NiSb2Te5 (P-1) / r2SCAN+rVV10 / total spin moment per formula unit: 0.00 μB
Cd8 Mg7 Sn1 Te32 Zn16 (Cm) / HSEsol / total spin moment per formula unit: 0.00 μB
Sn1 Ti3 (Pm-3m) / r2SCAN+rVV10 / total spin moment per formula unit: 3.95 μB
Na2 Nd2 O6 Pt1 (C2) / DFT-r2SCAN (remark: 4f moments left out) / total spin moment per formula unit: 0.00 μB
Mo1 Re1 S6 Sn1 (P3m1) / TPSS (remark: another spin order may be lower) / total spin moment per formula unit: 0.75 μB
Ir2 O7 Ti1 (Pnna) / r2SCAN+rVV10 / total spin moment per formula unit: 0.00 μB
pentatitanium trisilicide (Ti5Si3) (P63/mcm) / LAK / total spin moment per formula unit: 0.00 μB
Ba1 O6 Pb1 Ru2 (Imm2) / HSEsol (remark: another spin order may be lower) / total spin moment per formula unit: 4.0 μB